rSCAN predicts that TiRu4Zn2Ge in P4/mmm has a cell volume V (Z = 1) of 109.0 Å³.

r²SCAN gives L12 Cu₃Al a unit cell volume (4 atoms) of 48.28 Å³.

r2SCAN+U+rVV10 predicts that CsMgMnCl₆ in C2 has a unit cell volume (18 atoms) of 539.6 Å³.

GGA-PBEsol gives Ag6BiSbO8 in R3 a cell volume V (hexagonal axes, Z = 3) of 687.8 Å³.

r²SCAN predicts that CrNi2Pd6 in Fmmm has a unit cell volume of 501.1 Å³ and a number of atoms in the cell of 36.

GGA-PBE gives ordered GeZr₀.₅Hf₀.₅O₃ in Amm2 a unit cell volume (20 atoms) of 287.3 Å³.

r²SCAN predicts that Ta₄GaGeC₂ in Amm2 has a conventional cell volume (16 atoms) of 227.3 Å³.

HSE gives CrB-type VB a unit cell volume (8 atoms) of 70.44 Å³.

HSEsol predicts that BaMgO₂ in P3₁21 has a unit cell volume of 197.6 Å³, a number of formula units Z of 3 and a volume per atom of 16.47 Å³.

r²SCAN predicts that Al₃InNP₂As in Pm has a cell volume V of 153.0 Å³ and a number of formula units Z of 1.

HSE predicts that La₄In₂O in I4/mmm has a cell volume V (14 atoms) of 423.4 Å³.

r2SCAN+D3(BJ)-ATM predicts that InB₂N₂P in P3m1 has a volume of the conventional unit cell of 148.8 Å³, a number of formula units Z of 2 and a volume per atom of 12.40 Å³.

SevenNet-l3i5 (machine-learned potential) predicts that ordered Zn₀.₄Hg₀.₆Te in I4̄m2 has a cell volume of 675.5 Å³ and a number of atoms in the cell of 20.

r²SCAN predicts that Pd₇Pt₆Cu₁₉ in Fm3̄m has a volume of the unit cell of 1667 Å³ and a number of atoms in the cell of 128.

PET-MAD-S 1.6 (machine-learned potential) gives Ta2Pt3 in Cmcm a conventional cell volume (20 atoms) of 326.1 Å³.

PET-OMat-S (machine-learned potential) predicts that Cd₂MgS₃ in Cc has a volume of the unit cell of 601.9 Å³, a number of atoms in the cell of 24 and a volume per atom of 25.08 Å³.

B3LYP predicts that Bi5GaSi6O21 in P1 has a unit-cell volume (Z = 1) of 463.0 Å³ and a volume per atom of 14.03 Å³.

PET-OMat-S (machine-learned potential) gives ordered In₀.₅Ga₀.₅As in Cm a volume of the unit cell (16 atoms) of 425.9 Å³.

r²SCAN predicts that CsRb₇Te₄ in Pm has a unit-cell volume of 571.3 Å³ and a number of formula units Z of 1.

r²SCAN gives CaPt₄Ge₂ in P4₂/mnm a volume of the unit cell (14 atoms) of 241.6 Å³.

r²SCAN gives CaAg₂Au₄Sn in R3̄m a unit cell volume (hexagonal axes) of 471.6 Å³ and a number of formula units Z of 3.

HSE predicts that Co2PdSi2 in P4/mbm has a unit cell volume of 113.7 Å³ and a number of atoms in the cell of 10.

r²SCAN gives Sc₂GeSiO₇ in Cm a unit cell volume (22 atoms) of 264.9 Å³ and a volume per atom of 12.04 Å³.

WC gives MgLa2SiO6 in I4/m a cell volume of 221.1 Å³ and a number of formula units Z of 2.